First-principles data

1. Zn3Se2S [Cc]: r²SCAN (remark: signs depend on the cell's orientation) electro-optic tensor element r23 -1.27 pm/V, electro-optic tensor element r13 -1.26 pm/V, electro-optic tensor element r31 0.02 pm/V, electro-optic tensor element r53 0.00 pm/V
2. Ca3FeScSi3O12 [Ia-3]: r2SCAN+U K/G 1.77, longitudinal speed of sound 8.44 km/s, transverse wave speed c_T 4.79 km/s, Debye sound velocity v_D 5.32 km/s, characteristic Debye temperature Θ 708 K, minimum lattice thermal conductivity 2.0 W m⁻¹ K⁻¹
3. ordered Hg0.5Zn0.5Se [P-4m2]: r2SCAN+rVV10 ab-plane hole mass 0.50 m_e, m_h* along c 0.63 m_e
4. Mg2Cu5Zn5 [Pmmm]: r²SCAN unscreened plasma energy of the conduction electrons 7.12 eV, lowest unscreened intraband plasma energy over electric-field directions 6.56 eV, lowest bulk plasmon energy 12.11 eV, plasmonic FOM (−Re ε/Im ε) at 633 nm 1.2, solar-weighted absorptance of an optically thick sample 23 %, VLT (10 nm film) 28 %